Calculated properties

TaPt2 in I4/mmm / DFT (r2SCAN) / energy above the hull (EAH) 0.0 meV per atom / cohesion energy 7.25 eV per atom / density of states at the Fermi level 0.38 per eV per atom / unrenormalised electronic heat capacity coefficient 2.67 mJ/(mol K²) / ρ 19.57 g/cm³ / formation energy with SOC -0.793 eV per atom
Al1 La1 Mg14 in #38 / DFT (r2SCAN) / energy above the hull (EAH) 81 meV per atom / cohesion energy 1.96 eV per atom / density of states at the Fermi level 0.40 per eV per atom / unrenormalised electronic heat capacity coefficient 15.0 mJ/(mol K²) / ρ 2.23 g/cm³
stage-1 EuC6 / DFT (r2SCAN) / energy above the hull (EAH) 0.0 meV per atom / cohesion energy 6.95 eV per atom / density of states at the Fermi level 0.24 per eV per atom / unrenormalised electronic heat capacity coefficient 3.92 mJ/(mol K²) / ρ 4.83 g/cm³
B20 RhSn / DFT (r2SCAN) / energy above the hull (EAH) 27 meV per atom / cohesion energy 4.81 eV per atom / density of states at the Fermi level 0.22 per eV per atom / unrenormalised electronic heat capacity coefficient 1.02 mJ/(mol K²) / ρ 10.75 g/cm³ / formation energy with SOC -0.454 eV per atom
Al3 Au2 Rh1 Zr3 in #189 / DFT (r2SCAN) / energy above the hull (EAH) 0.0 meV per atom / cohesion energy 5.29 eV per atom / density of states at the Fermi level 0.44 per eV per atom / unrenormalised electronic heat capacity coefficient 9.45 mJ/(mol K²) / ρ 8.69 g/cm³ / formation energy with SOC -0.859 eV per atom
La1 Mn4 Si2 in #136 / DFT (r2SCAN) / energy above the hull (EAH) 8 meV per atom / cohesion energy 4.18 eV per atom / density of states at the Fermi level 0.42 per eV per atom / unrenormalised electronic heat capacity coefficient 7.00 mJ/(mol K²) / ρ 5.66 g/cm³
Mg5 Ni6 Sn1 in #65 / DFT (r2SCAN) / energy above the hull (EAH) 54 meV per atom / cohesion energy 3.45 eV per atom / density of states at the Fermi level 0.57 per eV per atom / unrenormalised electronic heat capacity coefficient 16.2 mJ/(mol K²) / ρ 5.87 g/cm³ / formation energy with SOC -0.139 eV per atom
Ca5 Ir1 in #62 / DFT (r2SCAN) / energy above the hull (EAH) 0.0 meV per atom / cohesion energy 3.16 eV per atom / density of states at the Fermi level 0.62 per eV per atom / unrenormalised electronic heat capacity coefficient 8.82 mJ/(mol K²) / ρ 3.19 g/cm³ / formation energy with SOC -0.220 eV per atom
Cu2 F9 In1 Rb3 in #12 / DFT (r2SCAN) / energy above the hull (EAH) 36 meV per atom / cohesion energy 3.89 eV per atom / density of states at the Fermi level 0.09 per eV per atom / unrenormalised electronic heat capacity coefficient 3.1 mJ/(mol K²) / ρ 4.88 g/cm³
Rh1 Sc1 Zr4 in #12 / DFT (r2SCAN) / energy above the hull (EAH) 94 meV per atom / cohesion energy 5.64 eV per atom / density of states at the Fermi level 0.73 per eV per atom / unrenormalised electronic heat capacity coefficient 10.26 mJ/(mol K²) / ρ 6.70 g/cm³
C4 N1 O3 Ti8 in #166 / DFT (r2SCAN) / energy above the hull (EAH) 5 meV per atom / cohesion energy 6.92 eV per atom / density of states at the Fermi level 0.37 per eV per atom / unrenormalised electronic heat capacity coefficient 14.1 mJ/(mol K²) / ρ 5.15 g/cm³
La2 P4 Y1 Zr1 in #10 / DFT (r2SCAN) / energy above the hull (EAH) 29 meV per atom / cohesion energy 5.64 eV per atom / density of states at the Fermi level 0.23 per eV per atom / unrenormalised electronic heat capacity coefficient 4.40 mJ/(mol K²) / ρ 5.07 g/cm³
Mn1 Ta2 W1 in #51 / DFT (r2SCAN) / energy above the hull (EAH) 60 meV per atom / cohesion energy 6.84 eV per atom / density of states at the Fermi level 0.51 per eV per atom / unrenormalised electronic heat capacity coefficient 4.80 mJ/(mol K²) / ρ 16.03 g/cm³ / formation energy with SOC -0.064 eV per atom
Ba6Ga2NF in Fm-3m / r2SCAN+rVV10 / energy above the hull (EAH) 32 meV per atom / cohesion energy 3.51 eV per atom / density of states at the Fermi level 0.59 per eV per atom / unrenormalised electronic heat capacity coefficient 14.0 mJ/(mol K²) / ρ 5.07 g/cm³
Al2 C1 Ni1 V3 in #227 / DFT (r2SCAN) / energy above the hull (EAH) 0.0 meV per atom / cohesion energy 5.34 eV per atom / density of states at the Fermi level 0.56 per eV per atom / unrenormalised electronic heat capacity coefficient 9.31 mJ/(mol K²) / ρ 5.55 g/cm³
Au1 La2 Pt1 Zn4 in #38 / DFT (r2SCAN) / energy above the hull (EAH) 24 meV per atom / cohesion energy 3.52 eV per atom / density of states at the Fermi level 0.50 per eV per atom / unrenormalised electronic heat capacity coefficient 9.36 mJ/(mol K²) / ρ 9.59 g/cm³ / formation energy with SOC -0.668 eV per atom
As2 Ba1 Hg1 K2 in #26 / r2SCAN+rVV10 / energy above the hull (EAH) 14 meV per atom / cohesion energy 2.58 eV per atom / density of states at the Fermi level 0.012 per eV per atom / unrenormalised electronic heat capacity coefficient 0.18 mJ/(mol K²) / ρ 5.05 g/cm³ / formation energy with SOC -0.773 eV per atom
Ir1 Mn2 Pt5 in #55 / DFT (r2SCAN) / energy above the hull (EAH) 41 meV per atom / cohesion energy 5.69 eV per atom / density of states at the Fermi level 0.65 per eV per atom / unrenormalised electronic heat capacity coefficient 12.16 mJ/(mol K²) / ρ 17.96 g/cm³ / formation energy with SOC -0.424 eV per atom
Co4 V1 Zr1 in #216 / DFT (r2SCAN) / energy above the hull (EAH) 89 meV per atom / cohesion energy 4.98 eV per atom / density of states at the Fermi level 0.87 per eV per atom / unrenormalised electronic heat capacity coefficient 12.30 mJ/(mol K²) / ρ 8.03 g/cm³
As4 Hf1 La2 Rh3 in #115 / DFT (r2SCAN) / energy above the hull (EAH) 121 meV per atom / cohesion energy 5.30 eV per atom / density of states at the Fermi level 0.28 per eV per atom / unrenormalised electronic heat capacity coefficient 6.7 mJ/(mol K²) / ρ 8.99 g/cm³ / formation energy with SOC -1.100 eV per atom
Zn3Ga3Al in P63/m / DFT (r2SCAN) / energy above the hull (EAH) 126 meV per atom / cohesion energy 2.23 eV per atom / density of states at the Fermi level 0.35 per eV per atom / unrenormalised electronic heat capacity coefficient 5.74 mJ/(mol K²) / ρ 6.35 g/cm³
La1 Si3 Sr1 in #63 / DFT (r2SCAN) / energy above the hull (EAH) 25 meV per atom / cohesion energy 4.56 eV per atom / density of states at the Fermi level 0.46 per eV per atom / unrenormalised electronic heat capacity coefficient 5.45 mJ/(mol K²) / ρ 4.33 g/cm³
Al1 Ca2 Rh2 in #71 / DFT (r2SCAN) / energy above the hull (EAH) 5 meV per atom / cohesion energy 4.40 eV per atom / density of states at the Fermi level 0.42 per eV per atom / unrenormalised electronic heat capacity coefficient 4.95 mJ/(mol K²) / ρ 5.09 g/cm³
Ca6GaSi2 in Immm / DFT (r2SCAN) / energy above the hull (EAH) 77 meV per atom / cohesion energy 3.16 eV per atom / density of states at the Fermi level 0.51 per eV per atom / unrenormalised electronic heat capacity coefficient 10.80 mJ/(mol K²) / ρ 2.33 g/cm³